DFT results

formula; space group; functional; unit-cell volume [Å³]; number of formula units Z
Ni₂YGe₃; I4/mmm; r²SCAN; 392.2; 4